La4Ga2AsN5 (C2/c); r²SCAN+rVV10; total spin moment 0.00 μB/formula unit